compound & space group & method & result \\
\hline
C13H12AgN3S2 & P-1 & r2SCAN+rVV10 & volume of the conventional unit cell (62 atoms) 658.4 Å³; volume per atom 10.62 Å³ \\
tetragonal Be$_{2}$P$_{2}$Ra & I4/mmm, #139 & DFT-r2SCAN & volume of the conventional unit cell (10 atoms) 189.2 Å³; volume per atom 18.92 Å³ \\
orthorhombic Ir$_{2}$Ni & Immm, #71 & DFT-r2SCAN & volume of the conventional unit cell 78.66 Å³; number of formula units Z 2 \\
delta-WN & P-6m2 & DFT-HSE06 & volume of the conventional unit cell 20.07 Å³; number of atoms in the cell 2 \\
monoclinic CrO$_{6}$Rh$_{3}$ & Pc, #7 & r2SCAN+U & volume of the conventional unit cell 199.6 Å³; number of atoms in the cell 20; volume per atom 9.980 Å³ \\
tetragonal ordered CsSrP$_{0.5}$As$_{0.5}$ & P4mm, #99 & PBEsol+D3(BJ) & volume of the conventional unit cell 218.9 Å³; number of atoms in the cell 6; volume per atom 36.49 Å³ \\
orthorhombic AlTeZr$_{6}$ & Cmcm, #63 & DFT-r2SCAN & volume of the conventional unit cell 702.1 Å³; number of atoms in the cell 32; volume per atom 21.94 Å³ \\
orthorhombic Al$_{2}$PtRu$_{2}$Ti & Cmmm, #65 & PET-OMat-S (machine-learned potential) & volume of the conventional unit cell (Z = 2) 170.3 Å³ \\
rhombohedral CsF$_{2}$H & R-3m, #166 & DFT-PBEsol & volume of the conventional unit cell (hexagonal axes, Z = 3) 275.3 Å³; volume per atom 22.94 Å³ \\
trigonal Br$_{6}$LaPu & P-3, #147 & DFT-PBEsol & volume of the conventional unit cell 467.5 Å³; number of formula units Z 2 \\
monoclinic Al$_{3}$As$_{2}$GaNP & Cm, #8 & rSCAN & volume of the conventional unit cell 295.8 Å³; number of atoms in the cell 16; volume per atom 18.49 Å³ \\
monoclinic Al$_{2}$Ga$_{3}$N$_{4}$P & Cm, #8 & PET-OMat-S (machine-learned potential) & volume of the conventional unit cell (Z = 2) 254.2 Å³ \\
BaTeF6 & Fdd2 & DFT-r2SCAN & volume of the conventional unit cell 2063 Å³; number of atoms in the cell 128; volume per atom 16.12 Å³ \\
YAgSe2 & P212121 & vdW-DF2 & volume of the conventional unit cell (Z = 4) 440.6 Å³; volume per atom 27.54 Å³ \\
orthorhombic La$_{2}$O$_{5}$Pb & Pbam, #55 & DFT-PBEsol & volume of the conventional unit cell 222.5 Å³; number of atoms in the cell 16 \\
monoclinic Al$_{2}$Ca$_{3}$P$_{4}$ & C2/c, #15 & r2SCAN+rVV10 & volume of the conventional unit cell 793.8 Å³; number of formula units Z 4 \\